* double perovskite TaInCa2O6: DFT (PBEsol) volume 12.4 Å³ per atom